Calculated properties

Compound; Space group; Functional; Result
La2Au3Zn4Al; P-4m2; r2SCAN meta-GGA; unit cell volume (10 atoms) 204.3 Å³
RuO2; P42/mnm; r2SCAN meta-GGA; "volume of the conventional unit cell 62.88 Å³; number of atoms in the cell 6"
NaCl-type InSe; -; r2SCAN meta-GGA; "unit cell volume (Z = 4) 201.5 Å³; volume per atom 25.19 Å³"
In₃Al₂P₃As₂; #160; r2SCAN meta-GGA; unit cell volume (hexagonal axes, 30 atoms) 736.8 Å³
Pd₃Ag; #139; r2SCAN meta-GGA; cell volume V (8 atoms) 123.6 Å³
Sc2O3; C2/m; PBE0; "cell volume V 240.0 Å³; number of formula units Z 4"
Pd5Al3; Cmmm; DFT (PBEsol); "unit-cell volume (Z = 2) 226.2 Å³; volume per atom 14.14 Å³"
MoPAs; #8; DFT (PBEsol); cell volume (Z = 4) 185.5 Å³
Ba₉Sr₁₁O₂₀; #166; r2SCAN meta-GGA; "unit cell volume (hexagonal axes) 2275 Å³; number of formula units Z 3"
Pb₃SSeTe; #44; DFT (PBEsol); "conventional cell volume 349.1 Å³; number of atoms in the cell 12"
Mg₃NTe₂; #25; r2SCAN+rVV10; "conventional cell volume (Z = 12) 1752 Å³; volume per atom 24.33 Å³"
WMoSSe₂Te; #156; PET-MAD-S 1.6+D3(BJ) (machine-learned potential); "unit cell volume (12 atoms) 252.5 Å³; volume per atom 21.05 Å³"
Ba2CuAg3O4; C2/m; r2SCAN meta-GGA; unit cell volume (20 atoms) 360.6 Å³
GeS2; P21/c; rev-vdW-DF2; "unit-cell volume 290.2 Å³; number of formula units Z 4"
triclinic CuWO₄; #2; r2SCAN+U; volume of the unit cell (12 atoms) 133.7 Å³
Be₄NpN₄; #87; r2SCAN meta-GGA; "unit cell volume 151.4 Å³; number of formula units Z 2"
La₂LuScO₆; #187; MACE-MPA-0 (machine-learned potential); "volume of the unit cell 194.3 Å³; number of formula units Z 1; volume per atom 19.43 Å³"
YLuO₃; #161; DFT (PBEsol); "conventional cell volume (hexagonal axes) 414.6 Å³; number of formula units Z 6"
Ga₂NAs; #115; PBE+D3; "unit cell volume 68.20 Å³; number of atoms in the cell 4"
Ni₂AuIn₃; #65; DFT-LDA; "cell volume V 214.3 Å³; number of atoms in the cell 12"
Tm₆In₂B; #225; DFT (PBEsol); "unit cell volume 889.6 Å³; number of atoms in the cell 36"
Ta₂Nb₂CrWN₆; #174; PET-OMat-S (machine-learned potential); "unit cell volume 133.3 Å³; number of formula units Z 1"
Ra₃BaPt₂; #160; r2SCAN meta-GGA; volume of the conventional unit cell (hexagonal axes, Z = 3) 873.4 Å³
CdI2-type VI2; P-3m1; r2SCAN+U; "cell volume V 104.5 Å³; number of atoms in the cell 3"
SrPt₂AlGe; #129; r2SCAN+SOC; "unit cell volume 195.5 Å³; number of formula units Z 2; volume per atom 19.55 Å³"
NaPF₄; #63; SevenNet-0+D3(BJ) (machine-learned potential); conventional cell volume (Z = 4) 367.3 Å³
HfTa₂; #187; vdW-DF3-opt1; "volume of the conventional unit cell 56.54 Å³; number of formula units Z 1; volume per atom 18.85 Å³"
Pb₂SnSSe₂; #8; DFT (PBEsol); "unit cell volume 321.1 Å³; number of atoms in the cell 12; volume per atom 26.76 Å³"
Tl₂Mg₂Pt₃Se₆; #166; r2SCAN+rVV10; conventional cell volume (hexagonal axes, 39 atoms) 902.5 Å³
ScTiGa; #129; PET-OMat-S (machine-learned potential); conventional cell volume (6 atoms) 115.7 Å³
Zn₄SSe₃; #9; r2SCAN meta-GGA; "unit cell volume 700.6 Å³; number of formula units Z 4; volume per atom 21.89 Å³"
GaTaO₄; #60; r2SCAN meta-GGA; "volume of the unit cell (Z = 4) 253.2 Å³; volume per atom 10.55 Å³"